Simulation summary

| formula | symmetry | method | remark | result |
|---|---|---|---|---|
| L10 GaMn | P4/mmm | revTPSS | - | net magnetic moment 2.5 μB/formula unit |
| Ir₂Lu₇S₂ | Imm2 | PBE | - | total spin moment 0.00 μB per formula unit |
| Ga4Si3O12 | I-42d | r2SCAN | - | total spin moment 0.00 μB/formula unit |
| UAl3 | Pm-3m | HSE06+D3 | in its own antiferromagnetic order | net magnetic moment 0.00 μB per formula unit |
| Hf₂N₃Na | Immm | r2SCAN | - | magnetic moment 0.00 μB/formula unit |
| calcite-type BFeO₃ | - | r²SCAN+U+rVV10 | - | total spin moment 0.00 μB/formula unit |
| SbZnZr₆ | Fm3̄m | r²SCAN+rVV10 | - | net magnetic moment 0.00 μB per formula unit |
| Cu₃O₁₉Ta₇ | P6₃/m | r²SCANh | - | total spin moment 0.00 μB/formula unit |
| Ga₂IrO₅ | P2/m | r2SCAN | - | total magnetic moment 0.31 μB per formula unit |
| BaCuS₃Sm | Cmcm | HSE06 | 4f moments left out | total magnetic moment 0.00 μB/formula unit |
| FeLa₄NiO₈ | C2/m | N12 | another spin order may be lower | total spin moment per formula unit 3.67 μB |
| VF3 | R-3c | PBE | - | total spin moment 2.0 μB per formula unit |
| Ni₃PTa₄ | I4/mcm | PBE | - | magnetic moment 0.00 μB per formula unit |
| Co₃CuNi₃ | P6₃/m | r2SCAN | - | magnetic moment 7.93 μB/formula unit |
| Al₂MnO₆Pb | R3 | HSE06 | not the ground state | magnetic moment 3.0 μB/formula unit |
| Ir₃Mn | Cmcm | PBEsol | - | total magnetic moment 0.00 μB per formula unit |
| Li2MgO2 | I-42d | r2SCAN | - | net moment 0.00 μB/formula unit |
| Gd₂Ni | P6₃/mmc | r2SCAN | the magnetic order is undecided | net magnetic moment 15.26 μB/formula unit |
| Ag2CO3 | P21/m | r2SCAN | - | total magnetic moment 0.00 μB per formula unit |
| BaLaNbO₆V | P4̄2₁m | r2SCAN | - | total spin moment 0.00 μB/formula unit |
| O₄VW | P2₁/c | LAK | - | total magnetic moment per formula unit 3.0 μB |
| AuBe₇Mg₈P₃₂Si₁₆ | I4̄ | r2SCAN | the magnetic order is undecided | magnetic moment 0.92 μB/formula unit |
| BaZnTi2N4 | Ama2 | r²SCAN+rVV10 | - | magnetic moment per formula unit 0.00 μB |
| LaPPdRh | Cmcm | PBEsol | - | total magnetic moment 0.00 μB per formula unit |